* MnCoAs in F4̄3m: r2SCANh unit cell volume 188.2 Å³, number of formula units Z 4
* Ba₄Mg₄AlGa₃ in I4mm: PBEsol unit cell volume 711.2 Å³, number of formula units Z 2
* β-stannous sulfide in Cmcm: rev-vdW-DF2 volume of the unit cell (Z = 4) 193.3 Å³, volume per atom 24.16 Å³
* Hf₂NiCu₃Ga₂ in P3m1: PBEsol volume of the conventional unit cell (8 atoms) 115.7 Å³
* carbon (C) in Fd3̄m: MEAM (force field) unit cell volume 44.98 Å³, number of atoms in the cell 8
* DyMgCu in P-62m: r2SCAN conventional cell volume (Z = 3) 189.0 Å³
* Bi₂NiCrO₆ in P2₁/c: r2SCAN+U conventional cell volume (20 atoms) 232.6 Å³
* ScPt₂In in I4̄m2: MACE-MPA-0 (machine-learned potential) volume of the conventional unit cell (8 atoms) 141.7 Å³, volume per atom 17.72 Å³
* boron monoarsenide (BAs) in P6₃/mmc: WC cell volume 49.27 Å³, number of atoms in the cell 4
* In3Ga5N8 in P3m1: PET-OMat-S (machine-learned potential) unit-cell volume 213.6 Å³, number of atoms in the cell 16
* Ti₅NbAl₃ in P6₃/mmc: r2SCAN unit cell volume (18 atoms) 297.7 Å³
* HfSn₂S₃Se₃ in R3: MACE-MPA-0+D3(BJ) (machine-learned potential) conventional cell volume (hexagonal axes, Z = 3) 644.5 Å³
* C₁₄H₁₈BrNO₃S in P1̄: r2SCAN+rVV10 unit cell volume (Z = 2) 703.0 Å³
* LaYCdZn in P4mm: N12 unit cell volume (4 atoms) 102.7 Å³
* Cs₄I₃Cl in P4/mmm: r2SCAN+rVV10 volume of the conventional unit cell 347.5 Å³, number of formula units Z 1
* InGa₂Al₃Sb₆ in P3m1: HSE06 cell volume (Z = 1) 361.6 Å³
* Fe₃Ni₁₃ in Amm2: r2SCAN volume of the unit cell (32 atoms) 344.6 Å³
* YThCo₄B₄ in P4/mmm: r2SCAN unit cell volume (10 atoms) 121.7 Å³
* Ba₃OsSb₂O₆ in P3̄m1: PBEsol volume of the unit cell 200.7 Å³, number of formula units Z 1
* matlockite-type calcium hydride chloride: r2SCAN+rVV10 unit cell volume (Z = 2) 98.28 Å³, volume per atom 16.38 Å³
* InGeTe₃ in R3̄: r2SCAN+rVV10 unit cell volume (hexagonal axes) 954.3 Å³, number of formula units Z 6
* Ag6HgGa in P4/mmm: r2SCAN unit cell volume (Z = 1) 141.0 Å³
* pyrite-type ZnSe2 in Pa-3: PET-OMat-S (machine-learned potential) conventional cell volume (Z = 4) 259.6 Å³
* Cu₂HfSe₃ in P2₁/m: PBEsol conventional cell volume (12 atoms) 244.9 Å³